r2SCAN+rVV10 predicts that K2MnZr3S8 [R3m] has an electron effective mass of 1.00 electron masses.
r2SCAN+rVV10 gives C14H15NO2S [#2] an electron effective mass of 11.00 electron masses.
DFT (r2SCAN) gives Mg3TeO6 [#14] an electron effective mass of 0.46 electron masses.
DFT (r2SCAN) gives Pd3CeRb2F12 [#166] an electron effective mass of 22.00 electron masses.